DFT results

Within r2SCAN+D3(BJ)-ATM, ZnMg in No. 166 is found to have a volume of the conventional unit cell (hexagonal axes) of 216.8 Å³ and a number of formula units Z of 6.
SrHf3O6 in P4/mmm was studied in r2SCAN+rVV10, where its volume of the conventional unit cell equals 135.1 Å³ and its number of atoms in the cell equals 10.
ZrNi5As in No. 123 was studied in OFR2, where its volume of the conventional unit cell equals 90.58 Å³ and its number of formula units Z equals 1.
Within HSE, Sr2ScGaO5 in Ima2 is found to have a volume of the conventional unit cell (36 atoms) of 509.4 Å³.
Within r²SCAN, Sc2NiAl4Ge2 in No. 139 is found to have a volume of the conventional unit cell (Z = 2) of 303.3 Å³.
Within LDA, Bi4P2Se3 in No. 164 is found to have a volume of the conventional unit cell (9 atoms) of 231.3 Å³ and a volume per atom of 25.70 Å³.
Within r²SCAN, La3Cu3Ga2 in Cmcm is found to have a volume of the conventional unit cell of 717.1 Å³, a number of formula units Z of 4 and a volume per atom of 22.41 Å³.
Within GGA-PBEsol, TaNbWMo in No. 65 is found to have a volume of the conventional unit cell of 262.6 Å³ and a number of atoms in the cell of 16.
LaZrCu in No. 63 was studied in r²SCAN, where its volume of the conventional unit cell equals 283.4 Å³ and its number of formula units Z equals 4.
Within GGA-PBEsol, HfV3O8 in No. 10 is found to have a volume of the conventional unit cell of 124.3 Å³ and a number of atoms in the cell of 12.
Within HSE, Ba3SrSe3Te in Immm is found to have a volume of the conventional unit cell of 590.5 Å³, a number of atoms in the cell of 16 and a volume per atom of 36.91 Å³.
Within r2SCAN+rVV10, Ra2BiI in Fd-3m is found to have a volume of the conventional unit cell of 3228 Å³ and a number of formula units Z of 16.
BaCa2FeO5 in Immm was studied in PET-OMat-S (machine-learned potential), where its volume of the conventional unit cell (Z = 2) equals 251.2 Å³.
NdTiGe in No. 129 was studied in GGA-PBEsol, where its volume of the conventional unit cell (Z = 2) equals 129.9 Å³.
MgPd8Te2 in P-1 was studied in r²SCAN, where its volume of the conventional unit cell equals 186.7 Å³ and its number of formula units Z equals 1.
Within r²SCAN, LuAuF6 in No. 148 (remark: doubtful: it relaxed to a cell whose proportions differ from the given one's by over 8%) is found to have a volume of the conventional unit cell (hexagonal axes, Z = 3) of 379.0 Å³.
MgScGe2 in No. 123 was studied in LDA, where its volume of the conventional unit cell (Z = 1) equals 69.71 Å³.
Ca2N (dicalcium nitride) in No. 166 was studied in OFR2, where its volume of the conventional unit cell (hexagonal axes, Z = 3) equals 210.2 Å³.
GaAlP2 in No. 26 was studied in PET-OMat-S (machine-learned potential), where its volume of the conventional unit cell equals 167.2 Å³, its number of atoms in the cell equals 8 and its volume per atom equals 20.90 Å³.
Sr2MgCu in No. 65 was studied in MS-PBEl, where its volume of the conventional unit cell (Z = 2) equals 258.4 Å³.
LaMn2GeN in Cmcm was studied in r2SCAN+rVV10, where its volume of the conventional unit cell equals 328.6 Å³ and its number of atoms in the cell equals 20.
Within MACE-MPA-0 (machine-learned potential), Sc2AsSb in No. 12 is found to have a volume of the conventional unit cell of 184.0 Å³, a number of atoms in the cell of 8 and a volume per atom of 23.00 Å³.
NbCu in No. 129 was studied in GGA-PBEsol, where its volume of the conventional unit cell equals 59.51 Å³ and its number of atoms in the cell equals 4.
Within r2SCAN+rVV10, TaNi2Si2 in I4/mmm is found to have a volume of the conventional unit cell (Z = 2) of 125.7 Å³.